First-principles data

Formula & Space group & Theory & Result \\
\hline
ZrTa$_3$Si$_2$ & Fmm2 & r2SCAN & G-modulus 126 GPa; Young's modulus 313 GPa; Poisson's coefficient ν 0.24; density ρ 11.4 g/cm^3; bulk modulus under hydrostatic loading 200 GPa; universal anisotropy factor A$_U$ 0.18 \\
rynersonite (CaTa$_2$O$_6$) & - & r2SCAN & phonon free energy at 50 K 68 meV atom⁻¹; phonon free energy at 100 K 67 meV atom⁻¹; phonon free energy at 200 K 58 meV atom⁻¹; phonon free energy at 298 K 42 meV atom⁻¹; phonon free energy at 600 K -43 meV atom⁻¹; phonon free energy at 1000 K -211 meV atom⁻¹ \\